Computed values

When RbCu4P3 in R-3m is calculated with PBEsol+DMFT, the Sommerfeld parameter γ is 8.744 mJ/(mol K²).